Zr$_{2}$Si (I4/mcm, No. 140), spin-orbit: if heavy | r²SCAN | line resistivity at 8 nm linewidth and 300 K (square cross-section, r2SCAN with any spin-orbit coupling correction) 20.0 μΩ·cm